Simulation summary

YC₂ on top of diamond(100)
functional: r2SCAN with HSE06 band edges
remark: this method failed its lab check
ΦBn: 4.83 eV
ΦBp: 0.47 eV

Ti3C2O [C2/m]
functional: r²SCAN
ħω_ph at 50% of cumulative ρ(77 K): 28 meV

monoclinic ZrTe₃ [P2₁/m, No. 11]
functional: HSE06
computed bandgap energy: 0.00 eV
measured: band gap 0 eV (monoclinic, a metal, no gap)

Sr10Bi4O3 [I4/mmm], neutral Bi-on-Sr antisite (site 2 of 4), 34-atom cell, from the pure elements
functional: vdW-DF2
remark: doubtful: it includes the strain energy of another functional's geometry
energy of formation: -0.47 eV